crystal; symmetry; method; position of the hole polaron level relative to the valence band edge [eV]; stabilisation energy of the self-trapped hole relative to the delocalised hole [eV]
β-selenium dioxide; -; r2SCAN+rVV10; 1.38; 0.43
scheelite-type barium molybdate; I4_1/a; r²SCAN; 2.06; 0.667
beta-gallium oxide; -; r²SCAN; 1.84; 0.68